* rhombohedral Li₄CuAl₃O₈ in R3̄m, No. 166: r2SCAN total magnetic moment 0.00 μB per formula unit